Compound  Space group  Functional  Spin contribution to the magnetization [T]
FeNiPt4  Cmmm  r2SCAN + SOC  0.79
FePdAu  I4mm  r2SCAN + SOC  0.93
Nb5Mo4Co  P4/mmm  r2SCAN + SOC  0.10
La3FeC4  C2/m  r2SCAN + SOC  0.06
FeIrB  Fdd2  r2SCAN + SOC  0.97
Fe5Ir  P4/mmm  r2SCAN + SOC  2.33
SrMnGe3  P6_3/mmc  r2SCAN + SOC  0.31
NiPd8Ga2  C2/m  r2SCAN + SOC  0.09
V5CoIr4  P4/mmm  r2SCAN + SOC  0.18
Co7Pt3  C2/m  r2SCAN + SOC  1.41
Mn2Pd9Bi  P4/mmm  r2SCAN + SOC  0.62
LaCo2GeP  I4mm  r2SCAN + SOC  0.25
MgVIr2  P4/mmm  r2SCAN + SOC  0.12
NiRh3  I4/mmm  r2SCAN + SOC  0.39
LaNi4Pd8  I4/mmm  r2SCAN + SOC  0.28
AlCr4Se8  F-43m  r2SCAN + SOC  0.45